formula, symmetry, functional, result
Zr2Ta2NbAl15, "I4mm, tetragonal", r2SCAN, unit cell volume (80 atoms) 1309 Å³
Mn6GeSi, "P4/mmm, tetragonal", r2SCAN, unit cell volume 99.44 Å³; number of formula units Z 1
rhombohedral Sb, "R-3m, rhombohedral", r2SCAN, "unit cell volume (hexagonal axes, 6 atoms) 189.5 Å³"
Cd2SiO4, "Fddd, orthorhombic", LAK, unit cell volume (56 atoms) 720.7 Å³; volume per atom 12.87 Å³
LiBaN, "Pnma, orthorhombic", LDA, unit cell volume 211.1 Å³; number of formula units Z 4
TlSe-type InGaSe2, -, r²SCAN+rVV10, unit cell volume 401.6 Å³; number of formula units Z 4
RbLiTlCl3, "P2_1/m, monoclinic", r²SCAN+rVV10, unit cell volume (12 atoms) 373.6 Å³
MgZr2TiN, "P4/mmm, tetragonal", r2SCAN, unit cell volume 85.95 Å³; number of formula units Z 1
Nb2CSi, "R-3m, rhombohedral", r2SCAN, unit cell volume (hexagonal axes) 170.3 Å³; number of atoms in the cell 12; volume per atom 14.19 Å³
InSiPS2, "P222, orthorhombic", r²SCAN+rVV10, unit cell volume 1962 Å³; number of formula units Z 16; volume per atom 24.52 Å³
Ti5CuNi2, "P4/mmm, tetragonal", PBEsol, unit cell volume (16 atoms) 223.1 Å³
Zr4Ni, "P-1, triclinic", r2SCAN, unit cell volume (Z = 2) 205.3 Å³; volume per atom 20.53 Å³
CuGeAsTe, "Pca2_1, orthorhombic", r²SCAN+rVV10, unit cell volume (16 atoms) 384.3 Å³; volume per atom 24.02 Å³
NaLiTa2O6, Cmmm, MACE-MPA-0 (machine-learned potential), unit cell volume 239.4 Å³; number of formula units Z 2
Li2HgSnSe4, "I-42m, tetragonal", r²SCAN+rVV10, unit cell volume 411.7 Å³; number of formula units Z 2; volume per atom 25.73 Å³
LaPtH5, P21, r2SCAN, unit cell volume (14 atoms) 147.4 Å³
Sn2SiGeO8, "Pmmm, orthorhombic", MACE-MPA-0 (machine-learned potential), unit cell volume 258.1 Å³; number of formula units Z 2
Ga5N2PAs2, R3m, PBEsol, "unit cell volume (hexagonal axes, 30 atoms) 520.7 Å³"
PdNiAgIn2, "P3m1, trigonal", vdW-DF3-opt1, unit cell volume 89.33 Å³; number of formula units Z 1
Li2MgCdBiSb, "Pmm2, orthorhombic", r2SCAN, unit cell volume 152.8 Å³; number of atoms in the cell 6
Pb2WO5, "Cc, monoclinic", PBEsol, unit cell volume (Z = 4) 472.3 Å³; volume per atom 14.76 Å³
Sr3Al3N5, "P-1, triclinic", HSE06, unit cell volume 320.5 Å³; number of atoms in the cell 22
BaSrAlRuO6, F-43m, r2SCAN, unit cell volume 475.2 Å³; number of formula units Z 4
SnGe3Se4, "Pm, monoclinic", rev-vdW-DF2, unit cell volume 196.3 Å³; number of formula units Z 1
CsAg2AuTe2, "C2/m, monoclinic", r2SCAN, unit cell volume 411.7 Å³; number of formula units Z 2
Ga5P3Sb2, R3m, PET-OMat-S (machine-learned potential), unit cell volume (hexagonal axes) 729.9 Å³; number of atoms in the cell 30; volume per atom 24.33 Å³
gray As, "R-3m, rhombohedral", SevenNet-l3i5 (machine-learned potential), unit cell volume (hexagonal axes) 140.6 Å³; number of atoms in the cell 6; volume per atom 23.43 Å³
SrScBi, "I4/mmm, tetragonal", r²SCAN+rVV10, unit cell volume 376.9 Å³; number of formula units Z 4
HfMoS4, "P-6m2, hexagonal", vdW-DF2, unit cell volume 131.2 Å³; number of atoms in the cell 6
Ba8Nb7O24, "P3m1, trigonal", r2SCAN, unit cell volume (Z = 1) 564.7 Å³; volume per atom 14.48 Å³
CaNb2S6, "C2/m, monoclinic", MS-B86bl, unit cell volume 455.2 Å³; number of formula units Z 2
HfZrPtS6, "P3m1, trigonal", r²SCAN+D3(BJ), unit cell volume 190.7 Å³; number of formula units Z 1